DFT results

1. In5P3As2 [I-4m2]: PBEsol ΔEf -0.2 eV/atom
2. PtTiF₄ [Cmcm]: r²SCAN+U theoretical density 6.71 g/cm³, energy above the lowest-energy combination of other phases 90 meV atom⁻¹, total DOS at the Fermi energy 0.34 per eV per atom